When potassium lithium lanthanum iodide (KLi2LaI6) (space group R3) is calculated with MACE-MPA-0 (machine-learned potential), the unit cell volume (hexagonal axes, 30 atoms) is 1203 Å³.
We ran GGA-PBEsol on strontium calcium ruthenium oxide (Sr2CaRuO6) (space group I4/m) and found that its unit cell volume (Z = 2) is 267.7 Å³.
When strontium magnesium sulfide (SrMg2S3) (space group P-3m1) is calculated with PET-MAD-S 1.6 (machine-learned potential), the unit cell volume is 124.0 Å³ and the number of atoms in the cell is 6.
When Ba2Mg2AgAu3Zn2 (space group C2) is calculated with GGA-PBEsol, the unit cell volume (Z = 2) is 460.5 Å³.
When intermetallic GdPd (space group Cmcm) is calculated with vdW-DF3-opt2, the unit cell volume (Z = 4) is 180.5 Å³.
We ran r²SCAN on intermetallic Hf6RhIr5 (space group C2/m) and found that its unit cell volume (24 atoms) is 427.2 Å³.
We ran HSE06 on Ti5Ru (space group P4/mmm) and found that its unit cell volume is 97.55 Å³, its number of formula units Z is 1 and its volume per atom is 16.26 Å³.
When monoclinic Gd2WO6 is calculated with r²SCAN, the unit cell volume is 949.0 Å³ and the number of formula units Z is 8.
We ran PBE+D3(BJ) on HfSnS2Se2 (space group P3m1) and found that its unit cell volume is 142.4 Å³ and its number of formula units Z is 1.
We ran r²SCAN on EuB2O3F2 (space group P-3) and found that its unit cell volume (16 atoms) is 176.2 Å³.
When HfSi2O6 (space group C2) is calculated with GGA-PBE, the unit cell volume is 291.6 Å³, the number of atoms in the cell is 18 and the volume per atom is 16.20 Å³.
We ran r²SCAN on olivine-type Mg2GeS4 and found that its unit cell volume is 576.8 Å³ and its number of atoms in the cell is 28.
We ran SevenNet-l3i5 (machine-learned potential) on intermetallic Pt2AuCu2Pd3 (space group C2/m) and found that its unit cell volume (Z = 2) is 241.4 Å³ and its volume per atom is 15.09 Å³.
We ran MACE-MPA-0 (machine-learned potential) on vanadium nitride (VN) (space group P6_3/mmc) and found that its unit cell volume is 35.63 Å³ and its number of atoms in the cell is 4.
We ran MACE-MPA-0 (machine-learned potential) on rock-salt NaBr (space group Fm-3m) and found that its unit cell volume is 220.7 Å³, its number of formula units Z is 4 and its volume per atom is 27.59 Å³.
When hexagonal FeTe is calculated with SevenNet-l3i5 (machine-learned potential), the unit cell volume (4 atoms) is 73.90 Å³.
When bismuth scandium telluride (BiSc3Te2) (space group P-3m1) is calculated with r2SCAN+rVV10, the unit cell volume (Z = 1) is 154.1 Å³.
We ran r²SCAN on rhodium iridium telluride (RhIr2Te6) (space group P-1) and found that its unit cell volume is 228.3 Å³ and its number of formula units Z is 1.
When indium aluminum gallium arsenide (InAl3Ga2As6) (space group P3m1) is calculated with GFN1-xTB (tight binding), the unit cell volume is 275.3 Å³, the number of atoms in the cell is 12 and the volume per atom is 22.94 Å³.
We ran GGA-PBEsol on cadmium tin selenide (CdSnSe2) (space group P-4m2) and found that its unit cell volume (4 atoms) is 129.1 Å³ and its volume per atom is 32.28 Å³.
When intermetallic Zr3Pd2Zn (space group P4mm) is calculated with r2SCAN+D3(BJ), the unit cell volume (Z = 1) is 108.9 Å³.
We ran GGA-PBEsol on rorisite (CaFCl) (space group P4/nmm) and found that its unit cell volume is 99.86 Å³ and its number of formula units Z is 2.
We ran GGA-PBE on hafnium iridium germanide (Hf2IrGe) (space group P2_1/m) and found that its unit cell volume is 151.9 Å³ and its number of atoms in the cell is 8.
When rubidium palladium sulfide (Rb2PdS2) (space group Cmc2_1) is calculated with GGA-PBEsol, the unit cell volume (20 atoms) is 529.6 Å³.